BiSb (Imm2, No. 44) | r²SCAN+rVV10 | volume: 33.0 Å³/atom
AgCoCl4 (P2/c, No. 13) | HSE06 | theoretical direct gap E_g^dir: 1.33 eV
Mn3CrSe8 (R-3m, No. 166) | PBEsol | current-weighted electron mean free path at 300 K: 3.7 nm | current spin polarization (majority spin positive): -23 %
Ca2CeWO6 (R-3) | r²SCAN+U shifted to the HSE06 gap | long-wavelength index of refraction: 2.09 | ion-clamped dielectric constant: 4.37 | refractive index at a wavelength of 589 nm: 2.13 | birefringence Δn at long wavelengths: 0.021 | birefringence value (Δn) at λ = 589 nm: 0.109 | direct absorption onset at α = 1 μm⁻¹: 1.91 eV
FeNi6Rh (P-6m2) | r²SCAN | net magnetization: 1.13 T | spin polarization at E_F: -67 %
Na2LiBi (P63/mmc) | r²SCAN+rVV10 | energy above the convex hull: 1 meV atom⁻¹ | cohesive energy E_c: 2.15 eV per atom | crystal density: 4.05 g/cc | formation energy per atom including spin-orbit coupling: -0.531 eV per atom
Y8AgGe5 (I-4, No. 82) | r²SCAN | distance between the nearest yttrium and germanium atoms: 2.88 Å | distance between the nearest yttrium and silver atoms: 2.94 Å
TiRuSb2O8 (Amm2, No. 38) | r²SCAN | volume: 12.6 Å³/atom
BaAu3Si (R3m, No. 160) | r²SCAN | volume: 23.3 Å³/atom
GaS (001) surface (Pnnm, No. 58), 10.9 Å thick | r²SCAN | surface electron affinity (EA): 4.00 eV
KNaRuF6 (P-31c, No. 163) | r²SCAN | m(Ru): 1.19 μ_B
La2Ir4SnSb3 (P-4m2, No. 115) | r²SCAN | free-carrier plasma frequency: 3.53 eV | root-mean-square Fermi velocity: 4.09 ×10⁵ m/s | ρ_0 × λ: 17.7 ×10⁻¹⁶ Ω m² | min. plasma freq.: 2.85 eV | ħω_p (max): 3.82 eV | ρλ along the most favorable axis: 15.4 ×10⁻¹⁶ Ω m²